Simulation summary

CaYPd<sub>4</sub>Ga<sub>2</sub> intermetallic (space group P-6m2, #187) / DFT (r2SCAN) / mean Bader charge on calcium atoms: 1.40 e / mean Bader charge on yttrium atoms: 1.78 e / mean Bader charge on palladium atoms: -0.92 e / mean Bader charge on gallium atoms: 0.24 e
scandium zirconium iron antimonide Sc<sub>3</sub>Zr<sub>3</sub>FeSb<sub>2</sub> (space group P-62m, #189) / DFT (r2SCAN) / mean Bader charge on scandium atoms: 1.40 e / mean Bader charge on zirconium atoms: 0.77 e / mean Bader charge on iron atoms: -2.54 e / mean Bader charge on antimony atoms: -1.99 e
V<sub>6</sub>CN<sub>3</sub> (space group R3, #146) / DFT (r2SCAN) / mean Bader charge on vanadium atoms: 1.18 e / mean Bader charge on carbon atoms: -1.86 e / mean Bader charge on nitrogen atoms: -1.74 e
Ca2MnGaS5 (space group Cmc21) / DFT (r2SCAN) / mean Bader charge on calcium atoms: 1.54 e / mean Bader charge on manganese atoms: 1.32 e / mean Bader charge on gallium atoms: 1.32 e / mean Bader charge on sulfur atoms: -1.14 e